Simulation summary

vdW-DF-cx run on Pb3STeSe [C2/m, no. 12] (remark: doubtful: it includes the strain energy of another functional's geometry) finished: mixing energy relative to Pb3STe2 and Pb3SSe2 in the P-3m1 structure = 12.92 meV atom⁻¹
r2SCAN run on SrLaRh2N2 [P-4m2, no. 115] finished: mean Bader atomic volume of strontium = 17.9 Å³, mean Bader atomic volume of lanthanum = 20.0 Å³, mean Bader atomic volume of rhodium = 23.4 Å³, mean Bader atomic volume of nitrogen = 12.4 Å³
r2SCAN run on X2-Lu2SiO5 [C2/c] finished: C44 = 66.6 GPa, C55 = 86.2 GPa, C66 = 56.3 GPa, C15 = -14.5 GPa, C25 = -2.2 GPa, C35 = 23.7 GPa
PBEsol run on Zr3N2 [R-3m, no. 166] (remark: without LO-TO splitting) finished: highest-frequency Γ mode without LO–TO splitting = 491 cm⁻¹
r²SCAN with spin–orbit coupling run on Ca2HfZrN4 [P2/m, no. 10] (remark: The undoped crystal's own electrons and holes change the coefficient by 10 μV/K or more up to 10¹⁸ per cm³ at 900 K, and the second set's often at heavier doping and lower temperature too. Those values hang on the gap, and on giving electrons and holes the same relaxation time. r2SCAN usually makes a gap too narrow. HSE06 gives these bands a gap of 1.37 eV) finished: Seebeck coefficient along the maximum-conductivity direction at zero doping and T = 600 K = -180 μV/K, Seebeck coefficient along the maximum-conductivity direction at zero doping and T = 900 K = -156 μV/K, S (undoped, second-best conducting axis, 600 K) = -163 μV/K, S (undoped, second-best conducting axis, 900 K) = -148 μV/K, thermoelectric power of the undoped crystal along its least conducting principal axis at 600 K = -450 μV/K, thermoelectric power of the undoped crystal along its least conducting principal axis at 900 K = -335 μV/K
OFR2 run on WRh2Al [P4/mmm, no. 123] finished: formation energy = -0.60 eV per atom
MACE-MPA-0+D3(BJ) (machine-learned potential) run on Sr3BaS4 [P4/mmm, no. 123] finished: wavenumber of the lowest-lying optical phonon at the Brillouin zone centre (negative if imaginary) = 52.81 cm⁻¹
r2SCAN run on ScTi2 [Pmmn, no. 59] finished: average QTAIM charge of Sc = 1.04 e, average QTAIM charge of Ti = -0.51 e
r²SCAN+rVV10 run on CsK2InCl6 [R3, no. 146] finished: ab-plane hole mass = 18 m0, hole eff. mass (c direction) = 15 m0
r2SCAN run on K2CdPbO4 [P2/m, no. 10] finished: electron effective mass m* = 0.37 m0
r²SCAN+rVV10 run on SiP [R3m, no. 160] finished: electron effective mass m* = 0.32 m0
optB88-vdW run on BiSc5Se6Te3 [P3m1, no. 156] (remark: doubtful: it includes the strain energy of another functional's geometry) finished: formation energy = -1.39 eV per atom
optB88-vdW run on HfS2 [P-3m1, no. 164], on the lattice of PtS2 finished: G_VRH = 56.53 GPa, Hill-averaged Young's modulus = 144.1 GPa, elastic modulus C11 = 188.7 GPa, elastic modulus C12 = 52.32 GPa, elastic modulus C13 = 73.92 GPa, elastic modulus C33 = 178.7 GPa
PET-OMat-S (machine-learned potential) run on Fe3RuCo2Ni2 [Fmm2, no. 42] finished: G_VRH = 80.43 GPa, Hill-averaged Young's modulus = 193.7 GPa, largest normal-mode wavenumber at the simulation cell's Brillouin-zone center = 284.6 cm⁻¹, mixing energy relative to Ru2CoNi and Fe2CoNi in the Pmmm structure = 11.05 meV atom⁻¹, VRH Poisson's ratio = 0.204, speed of sound (longitudinal, polycrystalline) = 4.856 km s⁻¹
r²SCAN+rVV10 run on Tl2USnS4 [P2/m, no. 10] finished: energy offset ΔE to the next same-spin valence band = 0.13 eV
HSE06 run on BaZnNpO5 [C2/c, no. 15] finished: computed band gap = 3.55 eV
r2SCAN run on HfZr4C4 [P-1, no. 2] finished: formation energy = -0.97 eV per atom
CHGNet 0.3.0 (machine-learned potential) run on Pb2SnSTe2 [P3m1], at 6 GPa finished: wavenumber of the lowest-lying optical phonon at the Brillouin zone centre (negative if imaginary) = 31.02 cm⁻¹
r²SCAN with independent particles and HSE06's gap run on antifluorite Mg2Sn [Fm-3m], on the r2SCAN structure finished: high-frequency dielectric constant ε∞ = 15.4; vs measured: electronic permittivity 15.5
r2SCAN run on CuB2S4O16 [P-1, no. 2] finished: effective density of states for holes at room temperature = 6.6e+20 per cm³, energy offset ΔE to the next same-spin valence band = 0.46 eV, energy distance to the opposite-spin VBM = 0.43 eV
PBE0 run on Rb2LaF5 [Pnma, no. 62] finished: energy of hydrolysis by water vapour with loss of HF = 0.97 eV per HF
r2SCAN run on Hf3ZrN4 [Cmmm, no. 65] finished: λep = 0.914, conduction-electron mean free path at room temperature = 4.201 nm
PBEsol run on tetragonal perovskite BaTiO3, -0.8% biaxial strain in the (110) plane finished: strain energy = 1.460 meV atom⁻¹, half-trace of the in-plane stress tensor (compression negative) = -2.350 GPa
r2SCAN run on Cu3RuS4 [I-42m, no. 121] finished: Drude plasma energy ħΩ_p = 1.99 eV, vF,rms = 2.67 ×10⁵ m/s, bulk resistivity × electron mean free path = 35.4 ×10⁻¹⁶ Ω m², plasma frequency along the direction where it is lowest = 1.40 eV, max. plasma freq. = 2.23 eV, ρλ along the most favorable axis = 28.5 ×10⁻¹⁶ Ω m²
r²SCAN+rVV10 run on PbH4Se [Cmcm] finished: in-plane me* = 0.22 m0, electron effective mass for density of states calculations = 3.1 m0, electron effective density of states (Nc) at room temperature = 1.4e+20 per cm³, gap to the next-higher conduction band = 0.00 eV, hole effective mass = 1.3 m0, hole effective mass parallel to the layers = 1.0 m0
r²SCAN+rVV10 run on Na4LiAt5 [R-3m] finished: ΔE_hull = 4 meV atom⁻¹, ρ_calc = 5.54 g/cm3, DFT+SOC formation energy = -1.118 eV per atom
PBEsol run on ZrV2S [Cmcm, no. 63] finished: formation energy = -0.83 eV per atom
r2SCAN run on Sc4TiIn3 [I4/mmm, no. 139] finished: log-log slope of magnetic moment versus volume = 0.40, bulk modulus −V(∂P/∂V) = 74.8 GPa
r2SCAN run on Sc3N2 [P-3m1, no. 164], (0001) facet, outermost layer Sc, subsurface N finished: E_surf = 1.60 J/m2
r²SCAN+rVV10 run on Rb3VO3Se [R3c, no. 161] finished: energy separation between the two highest valence bands = 0.00 eV
r²SCAN+rVV10 run on amorphous Ta52Bi35Ge13 oxide (remark: a learned potential made the glass) finished: k_min(300 K) in the Cahill-Pohl model = 0.64 W m⁻¹ K⁻¹, Cahill minimum lattice thermal conductivity κ_min at high temperature = 0.68 W m⁻¹ K⁻¹, longitudinal acoustic velocity = 3.53 km s⁻¹, transverse sound speed cT = 1.90 km s⁻¹
LDA run on Ir6InAl [P4/mmm, no. 123] finished: N(E) within ~0.2 eV of EF = 1.041 states/eV per atom